Computed values

MACE-MPA-0 (machine-learned potential) run on TiSiGe [F222] finished: cell volume V (Z = 8) = 361.3 Å³
DFT (r2SCAN) run on ScIn3O6 [P-1] finished: unit-cell volume (20 atoms) = 241.6 Å³, volume per atom = 12.08 Å³
DFT-PBE run on YRe2SiC [Cmcm] finished: volume of the unit cell (Z = 4) = 314.2 Å³
r2SCAN+U run on SrCr(PO4)2 [P-1] finished: unit-cell volume = 303.1 Å³, number of formula units Z = 2, volume per atom = 12.63 Å³
DFT-PBEsol run on ZrGeSi4O12 [C222] finished: conventional cell volume (Z = 2) = 569.1 Å³
HISS run on LaAu4Pd [F-43m] finished: unit cell volume (24 atoms) = 479.7 Å³
DFT (r2SCAN) run on NaAu2Zn9 [I4_1/amd] finished: unit cell volume = 788.6 Å³, number of atoms in the cell = 48, volume per atom = 16.43 Å³
DFT (r2SCAN) run on Zr4LiC2Bi [P-6m2] finished: volume of the conventional unit cell (8 atoms) = 152.9 Å³
DFT (r2SCAN) run on KInAl2Te4 [I422] finished: cell volume V = 509.0 Å³, number of formula units Z = 2, volume per atom = 31.81 Å³
SCAN+rVV10 run on Ti2VSi2 [P4/mbm] finished: unit cell volume = 143.7 Å³, number of atoms in the cell = 10
SevenNet-l3i5 (machine-learned potential) run on Sc4Ta2O11 [P-1] finished: unit-cell volume (34 atoms) = 388.2 Å³, volume per atom = 11.42 Å³
DFT (LDA) run on ZnAl5 [P2/m] finished: unit cell volume (6 atoms) = 93.39 Å³
MACE-MPA-0 (machine-learned potential) run on GaB2As3 [P3m1] finished: cell volume V (12 atoms) = 199.6 Å³
DFT (r2SCAN) run on ZnTe finished: conventional cell volume = 228.8 Å³, number of formula units Z = 4
DFT (r2SCAN) run on TlInPAs [Pmm2] finished: volume of the unit cell (Z = 1) = 111.8 Å³
N12 run on Pb3SiGe4 [Amm2] finished: conventional cell volume (Z = 2) = 464.8 Å³
DFT-PBE run on Pb3HfTi2O9 [P4/mmm] finished: volume of the conventional unit cell (15 atoms) = 197.3 Å³
r2SCAN+U run on LaFe2PaO8 [I-4m2] finished: unit-cell volume = 340.6 Å³, number of formula units Z = 2
rigid-ion Morse (force field) run on LiNbO3-type MgSiO3 finished: cell volume (hexagonal axes, Z = 6) = 266.9 Å³
r2SCAN+rVV10 run on LuAuIn [P-62m] finished: unit cell volume (Z = 3) = 193.0 Å³
SevenNet-0 (machine-learned potential) run on marcasite FeTe2 finished: conventional cell volume (6 atoms) = 127.7 Å³
DFT-PBEsol run on AlO [Immm] finished: volume of the conventional unit cell = 100.3 Å³, number of atoms in the cell = 8
SevenNet-0 (machine-learned potential) run on MgZnSiO4 [Imma] finished: unit cell volume = 283.6 Å³, number of formula units Z = 4
DFT (r2SCAN) run on Sr2Au4Sn3Sb [P-4m2] finished: cell volume V (Z = 1) = 254.6 Å³